First-principles data

| compound | space group | theory | result |
|---|---|---|---|
| Al1 Nb6 V1 | Cmmm | r2SCAN meta-GGA | niobium 4d density of states at the Fermi energy per eV per niobium atom 0.83; vanadium 3d density of states at the Fermi energy per eV per vanadium atom 1.17; aluminum 3p density of states at the Fermi energy per eV per aluminum atom 0.32 |
| Na1 Rh1 Se3 U1 | Cmcm | r2SCAN meta-GGA | rhodium 4d density of states at the Fermi energy per eV per rhodium atom 0.73; uranium 6d density of states at the Fermi energy per eV per uranium atom 0.11; uranium 5f density of states at the Fermi energy per eV per uranium atom 1.02; selenium 4p density of states at the Fermi energy per eV per selenium atom 0.13 |